Calculated properties

CuGa$_5$O$_8$ (space group F$\bar{4}$3m, #216) by r2SCAN → V$_{zz}$ at the Cu nucleus 0.00 ×10²¹ V/m²
CaVSiO$_5$ (space group C2/c, #15) by r2SCAN+U → V$_{zz}$ at the Ca nucleus 4.94 ×10²¹ V/m², quadrupole asymmetry parameter for calcium 0.15, Ca quadrupolar coupling magnitude 4.87 MHz, highest Ca NQR frequency 1.04 MHz, V$_{zz}$ at the V nucleus 2.88 ×10²¹ V/m², quadrupole asymmetry parameter for vanadium 0.96
CaPd (space group Pnma, #62) by r2SCAN → V$_{zz}$ at the Ca nucleus -1.64 ×10²¹ V/m², quadrupole asymmetry parameter for calcium 0.51, Ca quadrupolar coupling magnitude 1.62 MHz, highest Ca NQR frequency 0.337 MHz, V$_{zz}$ at the Pd nucleus 4.56 ×10²¹ V/m², quadrupole asymmetry parameter for palladium 0.59
ZrOsSi (space group Pnma) by r2SCAN → V$_{zz}$ at the Zr nucleus -4.30 ×10²¹ V/m², quadrupole asymmetry parameter for zirconium 0.65, Zr quadrupolar coupling magnitude 18.3 MHz, highest Zr NQR frequency 5.13 MHz, V$_{zz}$ at the Si nucleus 1.75 ×10²¹ V/m², quadrupole asymmetry parameter for silicon 0.32
Sr$_4$NF$_5$ (space group Immm, #71) by r2SCAN → V$_{zz}$ at the N nucleus 1.66 ×10²¹ V/m², quadrupole asymmetry parameter for nitrogen 0.32, N quadrupolar coupling magnitude 0.821 MHz, highest N NQR frequency 0.681 MHz
Hf$_3$FeGa$_3$Ge$_2$ (space group P$\bar{6}$2m, #189) by r2SCAN → V$_{zz}$ at the Hf nucleus -5.44 ×10²¹ V/m², quadrupole asymmetry parameter for hafnium 0.03, Hf quadrupolar coupling magnitude 443 MHz, highest Hf NQR frequency 95.0 MHz, V$_{zz}$ at the Fe nucleus -0.45 ×10²¹ V/m², quadrupole asymmetry parameter for iron 0.86
Y$_2$Ti$_2$Ge$_2$N (space group I4/mmm, #139) by r2SCAN → V$_{zz}$ at the Ge nucleus -0.77 ×10²¹ V/m², quadrupole asymmetry parameter for germanium 0.00, Ge quadrupolar coupling magnitude 3.64 MHz, highest Ge NQR frequency 0.606 MHz, V$_{zz}$ at the N nucleus 2.74 ×10²¹ V/m², quadrupole asymmetry parameter for nitrogen 0.00
GdPa$_2$O$_6$ (space group Immm, #71) by r2SCAN → V$_{zz}$ at the Gd nucleus 1.18 ×10²¹ V/m², quadrupole asymmetry parameter for gadolinium 0.41, Gd quadrupolar coupling magnitude 36.2 MHz, highest Gd NQR frequency 18.6 MHz
Ag2Mn(BO3)2 (space group R-3) by r2SCAN+U → V$_{zz}$ at the B nucleus 2.78 ×10²¹ V/m², quadrupole asymmetry parameter for boron 0.00, B quadrupolar coupling magnitude 2.73 MHz, highest B NQR frequency 1.37 MHz, V$_{zz}$ at the O nucleus -8.03 ×10²¹ V/m², quadrupole asymmetry parameter for oxygen 0.77
C19H16N2O2S (space group P-1) by r2SCAN+rVV10 → V$_{zz}$ at the S nucleus -24.5 ×10²¹ V/m², quadrupole asymmetry parameter for sulfur 0.70, S quadrupolar coupling magnitude 41.1 MHz, highest S NQR frequency 22.2 MHz
HfTiNbAu (space group P4mm, #99) by r2SCAN → V$_{zz}$ at the Hf nucleus 8.31 ×10²¹ V/m², quadrupole asymmetry parameter for hafnium 0.00, Hf quadrupolar coupling magnitude 677 MHz, highest Hf NQR frequency 145 MHz, V$_{zz}$ at the Ti nucleus 1.89 ×10²¹ V/m², quadrupole asymmetry parameter for titanium 0.00
MnFe2NiN (space group P4/mmm) by r2SCAN → V$_{zz}$ at the Ni nucleus 0.06 ×10²¹ V/m², quadrupole asymmetry parameter for nickel 0.00, Ni quadrupolar coupling magnitude 0.222 MHz, highest Ni NQR frequency 0.111 MHz, V$_{zz}$ at the N nucleus 0.15 ×10²¹ V/m², quadrupole asymmetry parameter for nitrogen 0.00
Pd5SnBi (space group P4/mmm) by r2SCAN → V$_{zz}$ at the Sn nucleus -2.76 ×10²¹ V/m², quadrupole asymmetry parameter for tin 0.00, V$_{zz}$ at the Bi nucleus -21.1 ×10²¹ V/m², quadrupole asymmetry parameter for bismuth 0.00, Bi quadrupolar coupling magnitude 216 MHz, highest Bi NQR frequency 35.9 MHz
CsCo2PuBr8 (space group R-3) by r2SCAN+U → V$_{zz}$ at the Cs nucleus 3.14 ×10²¹ V/m², quadrupole asymmetry parameter for cesium 0.00, Cs quadrupolar coupling magnitude 0.261 MHz, highest Cs NQR frequency 0.056 MHz, V$_{zz}$ at the Co nucleus 0.65 ×10²¹ V/m², quadrupole asymmetry parameter for cobalt 0.00
SrRh$_2$F$_{11}$ (space group I4/mcm, #140) by r2SCAN → V$_{zz}$ at the Sr nucleus 3.04 ×10²¹ V/m², quadrupole asymmetry parameter for strontium 0.30, Sr quadrupolar coupling magnitude 22.5 MHz, highest Sr NQR frequency 3.72 MHz, V$_{zz}$ at the Rh nucleus 20.2 ×10²¹ V/m², quadrupole asymmetry parameter for rhodium 0.35
CaYAgTe$_2$S (space group Cmcm, #63) by r2SCAN+rVV10 → V$_{zz}$ at the Ag nucleus -0.23 ×10²¹ V/m², quadrupole asymmetry parameter for silver 0.58, V$_{zz}$ at the Ca nucleus -0.71 ×10²¹ V/m², quadrupole asymmetry parameter for calcium 0.10, Ca quadrupolar coupling magnitude 0.698 MHz, highest Ca NQR frequency 0.149 MHz
CaLaFeCrO$_6$ (space group Pc, #7) by r2SCAN+U → V$_{zz}$ at the Ca nucleus -1.94 ×10²¹ V/m², quadrupole asymmetry parameter for calcium 0.65, Ca quadrupolar coupling magnitude 1.91 MHz, highest Ca NQR frequency 0.392 MHz, V$_{zz}$ at the La nucleus -8.65 ×10²¹ V/m², quadrupole asymmetry parameter for lanthanum 0.78
NiPd$_4$AlP (space group P4/mmm, #123) by r2SCAN → V$_{zz}$ at the Ni nucleus -2.74 ×10²¹ V/m², quadrupole asymmetry parameter for nickel 0.00, Ni quadrupolar coupling magnitude 10.7 MHz, highest Ni NQR frequency 5.37 MHz, V$_{zz}$ at the Al nucleus -0.68 ×10²¹ V/m², quadrupole asymmetry parameter for aluminum 0.00
La$_3$Ni$_2$Pt$_2$Ge$_4$ (space group Immm, #71) by r2SCAN → V$_{zz}$ at the Ni nucleus -0.35 ×10²¹ V/m², quadrupole asymmetry parameter for nickel 0.84, Ni quadrupolar coupling magnitude 1.36 MHz, highest Ni NQR frequency 0.756 MHz
Pd$_2$AgBi$_2$ (space group Immm, #71) by r2SCAN → V$_{zz}$ at the Pd nucleus -4.91 ×10²¹ V/m², quadrupole asymmetry parameter for palladium 0.30, Pd quadrupolar coupling magnitude 78.3 MHz, highest Pd NQR frequency 23.1 MHz, V$_{zz}$ at the Ag nucleus 7.68 ×10²¹ V/m², quadrupole asymmetry parameter for silver 0.76
Ba$_2$PdAg$_3$Bi$_4$ (space group P$\bar{4}$m2, #115) by r2SCAN+rVV10 → V$_{zz}$ at the Ba nucleus -1.26 ×10²¹ V/m², quadrupole asymmetry parameter for barium 0.11, Ba quadrupolar coupling magnitude 7.20 MHz, highest Ba NQR frequency 3.61 MHz, V$_{zz}$ at the Pd nucleus 0.66 ×10²¹ V/m², quadrupole asymmetry parameter for palladium 0.00
Na3Pa3UN8 (space group R-3m) by r2SCAN → V$_{zz}$ at the Na nucleus -0.66 ×10²¹ V/m², quadrupole asymmetry parameter for sodium 0.25, Na quadrupolar coupling magnitude 1.67 MHz, highest Na NQR frequency 0.844 MHz, V$_{zz}$ at the Pa nucleus 86.4 ×10²¹ V/m², quadrupole asymmetry parameter for protactinium 0.14
TlHgNbBr$_6$ (space group P$\bar{3}$1c, #163) by r2SCAN+rVV10 → V$_{zz}$ at the Tl nucleus 5.93 ×10²¹ V/m², quadrupole asymmetry parameter for thallium 0.00, V$_{zz}$ at the Nb nucleus 1.56 ×10²¹ V/m², quadrupole asymmetry parameter for niobium 0.00, Nb quadrupolar coupling magnitude 12.1 MHz, highest Nb NQR frequency 2.01 MHz
Rb$_2$PuBr$_6$ (space group Fm$\bar{3}$m, #225) by r2SCAN+U → V$_{zz}$ at the Rb nucleus 0.32 ×10²¹ V/m², quadrupole asymmetry parameter for rubidium 0.00, Rb quadrupolar coupling magnitude 1.03 MHz, highest Rb NQR frequency 0.515 MHz, V$_{zz}$ at the Br nucleus 8.76 ×10²¹ V/m², quadrupole asymmetry parameter for bromine 0.10